AuZr$_{4}$N$_{2}$ (Cmcm, no. 63) | r²SCAN | unscreened Drude ħω_p: 3.05 eV | smallest principal Drude plasma energy ħω_p: 2.46 eV | lowest plasmon excitation energy: 15.27 eV | −Re(ε)/Im(ε) at a wavelength of 633 nm: 0.02 | total solar absorptance of an opaque surface: 46 % | luminous transmittance of a 10 nm thick film: 29 %
(0001)-oriented CoAl<sub>2</sub>Te<sub>4</sub> surface (P-3m1) | r2SCAN+rVV10 | work function: 4.08 eV
AgMg2WO6 (P1), at 300 K | r²SCAN | ω at 50% κ<sub>ph</sub> accumulation: 52 cm^-1 | ω at 90% κ<sub>ph</sub> accumulation: 129 cm^-1
MoSi (P213) | DFT-LDA | mean atomic volume: 14.0 A^3/atom
NbS<sub>2</sub>H, sheet, two layers, turned 180°, S over S | r2SCAN+D3(BJ) | interlayer binding energy of the bilayer: 0.274 J/m2
CdRh<sub>2</sub>O<sub>4</sub> (Fd-3m) | a thermal average over PBEsol's bands (fitted to HSE06's) | n-type conductivity effective mass from HSE06 bands: 0.650 mₑ
MnCo<sub>3</sub> (I4/mmm) | MACE-MPA-0 (machine-learned potential) | C44: 121.6 GPa | isotropic Poisson ratio (VRH): 0.268 | isotropic aggregate V<sub>P</sub>: 5.299 km/s | transverse acoustic velocity v<sub>T</sub> in polycrystalline form: 2.985 km/s | Debye temperature from elastic constants: 441.5 K
ZrMnGe<sub>2</sub> (Pbam) | r²SCAN | rigidity modulus: 79.1 GPa | E-modulus: 184 GPa | ν: 0.16 | calculated density: 7.35 g/cc | K: 85.5 GPa | universal anisotropy index (5G_V/G<sub>R</sub> + K<sub>V</sub>/K<sub>R</sub> − 6): 0.35
C<sub>11</sub>H<sub>12</sub>O<sub>5</sub>N<sub>2</sub> (P1) | r2SCAN+rVV10 | electron effective mass along [010]: 5.3 mₑ
Y<sub>4</sub>SnTe<sub>4</sub> (C2/m), cadmium substitutional on yttrium (CdY) (next to 1 Sn and 5 Te), 4.17% Cd | r²SCAN | near-Fermi-level density of states (DOS, window half-width ≈ 0.4 eV): 0.150 states/eV per atom
CaIrSi (Pnma) | r²SCAN | C44: 73.5 GPa | C55: 57.9 GPa | C66: 72.0 GPa
Zn$_{2}$HgBeS$_{4}$ (I$\bar{4}$2m, no. 121) | HSE | calculated smallest valence-to-conduction band gap at the same k-point: 2.811 eV
ordered Ga<sub>0.5</sub>Al<sub>0.5</sub>As<sub>0.5</sub>Sb<sub>0.5</sub> (P3m1), -2.4% biaxial strain in the (0001) plane | mBEEF | calculated smallest valence-to-conduction band gap at the same k-point: 0.886 eV
PbSe (111) (Fm-3m) with an Al<sub>5</sub>C<sub>3</sub>N (0001) (P6<sub>3</sub>/mmc) overlayer | r2SCAN+rVV10 | work of separation W<sub>sep</sub>: 0.327 J/m2 | smallest cross-interface atomic separation: 2.94 Å | interface dipole potential step ΔV: -0.283 eV
ordered In<sub>0.6</sub>Ga<sub>0.4</sub>As (Imm2) | HSE | calculated E<sub>gap</sub>: 0.63 eV
VCrO<sub>2</sub> (R-3m) | GGA-PBEsol (remark: not the ground state) | near-Fermi-level density of states (DOS, window half-width ≈ 0.2 eV): 0.745 states/eV per atom | mean Fermi velocity ⟨v<sub>F</sub>⟩: 2.707 10⁵ m/s | spin polarization near E<sub>F</sub>: 11.10 % | maximum spin magnetic moment on a single atom: 2.463 μB